DFT results

Li₃Be₂Ti₂F₁₃ (space group P3, trigonal)
functional: the learned potential PET-MAD, at its own relaxed structure and not DFT's
volume in a learned potential, at its own relaxed structure: 12.09 Å³ per atom
formation energy in a learned potential, at its own relaxed structures: -3.362 eV per atom
energy above rivals in a learned potential, at its own relaxed structures: 95 meV per atom

PdCu₃N (copper palladium nitride) (space group Pm-3m, cubic)
functional: DFT-r2SCAN
net magnetic moment: 0.00 μB per atom

YSiGeTaO8 (space group I-4)
functional: DFT-PBEsol
hole mass (harmonic mean over directions): 1.530 m_e
shear modulus (Hill average): 80.91 GPa
Young's modulus (Hill average): 216.0 GPa
elastic constant C11: 381.9 GPa
elastic constant C12: 204.1 GPa
elastic constant C13: 132.4 GPa

RhCu₂ (space group P4/nmm, tetragonal)
functional: DFT-r2SCAN
formation energy: 0.03 eV per atom

NbMoReS₆ (space group Cm, monoclinic), two-dimensional (2D) nanosheet, 2L
functional: r2SCAN+D3(BJ)-ATM
hole mass (harmonic mean over directions): 1.569 m_e

PdPt₄InSi (space group P4/mmm, tetragonal)
functional: DFT-r2SCAN
density: 15.44 g/cm³
energy above competing phases: -26 meV/atom
cohesive energy: 5.48 eV/atom
states at Fermi level: 0.33 per eV per atom

NbSiC (space group P4/nmm, tetragonal)
functional: DFT-r2SCAN
formation energy: -0.11 eV per atom

YAuTe₂ (space group Pmn2₁, orthorhombic)
functional: r2SCAN+rVV10
net magnetic moment: 0.00 μB per atom